{"formula": "Tl3Bi2ScTe6", "sg": "C2/m, monoclinic", "xc": "r2SCAN+rVV10", "energy separation between the two highest valence bands [eV]": 0.81}
{"formula": "C13H9NO5", "sg": "P-1, triclinic", "xc": "r2SCAN+rVV10", "EFG Vzz (N) [×10²¹ V/m²]": -6.01, "EFG asymmetry parameter η at the N site": 0.24, "absolute value of the nuclear quadrupole coupling constant of nitrogen [MHz]": 2.97, "highest NQR transition frequency for N [MHz]": 2.41}